crystal  symmetry  method  result
TiCu3Al2  P63/mmc  DFT (r2SCAN)  volume of the conventional unit cell 161.8 Å³; number of formula units Z 2
GeSc2S2Te2  Imm2  PET-MAD-S 1.6 (machine-learned potential)  volume of the conventional unit cell 353.4 Å³; number of atoms in the cell 14
KCu7Ga8O16  C2/m  DFT (r2SCAN)  unit cell volume 719.4 Å³; number of formula units Z 2
HgPbSn2Te4  P2/m  DFT (PBEsol)  unit-cell volume (Z = 1) 245.0 Å³
4H-zinc(II) sulfide  -  Stillinger-Weber (force field)  unit cell volume 158.0 Å³; number of formula units Z 4
CuAlF5  Immm  DFT (r2SCAN)  volume of the conventional unit cell 158.8 Å³; number of atoms in the cell 14
SrCaAuAs  F-43m  hybrid DFT (HSE06)  cell volume 415.0 Å³; number of formula units Z 4
Pd2As  Cmc21  DFT (PBEsol)  cell volume 363.1 Å³; number of atoms in the cell 24
SnPb2CdTe4  P2/m  DFT (LDA)  unit cell volume (Z = 1) 243.4 Å³
MgAlSe2I  P2/m  DFT (PBE)  unit cell volume 142.6 Å³; number of formula units Z 1
Rb2PdS3  C2/c  optB86b-vdW  cell volume V 663.4 Å³; number of formula units Z 4
Ga4As3Sb  Amm2  SevenNet-l3i5 (machine-learned potential)  cell volume V 403.0 Å³; number of formula units Z 2; volume per atom 25.19 Å³
Zn4SnSb  P4/mmm  revTPSS  conventional cell volume 121.3 Å³; number of atoms in the cell 6
ZrHfO4  P4/mmm  MACE-MPA-0 (machine-learned potential)  cell volume V (6 atoms) 66.98 Å³
Cr2Co3Cu  P4/mmm  DFT (PBEsol)  cell volume V (Z = 1) 63.18 Å³; volume per atom 10.53 Å³
CaSi(BO3)2  R-3  DFT (r2SCAN)  unit cell volume (hexagonal axes) 282.6 Å³; number of formula units Z 3
In3N2  P3m1  r2SCAN+rVV10  conventional cell volume 354.8 Å³; number of atoms in the cell 20; volume per atom 17.74 Å³
BaAl2ZrO6  R32  r2SCAN+rVV10  cell volume (hexagonal axes, Z = 3) 322.6 Å³
NiSn8  P-62m  hybrid DFT (HSE06)  volume of the conventional unit cell (9 atoms) 227.8 Å³; volume per atom 25.31 Å³
TaPt6Al  P4/mmm  EAM (force field)  unit cell volume 123.3 Å³; number of atoms in the cell 8
HgZn7Te8  P3m1  DFT (PBEsol)  unit cell volume 458.9 Å³; number of atoms in the cell 16; volume per atom 28.68 Å³
Na3As2PH18  P-3m1  DFT (PBE)  volume of the unit cell 223.5 Å³; number of formula units Z 1
ZnSnAsSb  I212121  PET-OMAD-S (machine-learned potential)  unit cell volume (Z = 4) 446.5 Å³; volume per atom 27.90 Å³
C10H8As3O6Nb  C2  r2SCAN+D3(BJ)  unit cell volume (56 atoms) 758.1 Å³; volume per atom 13.54 Å³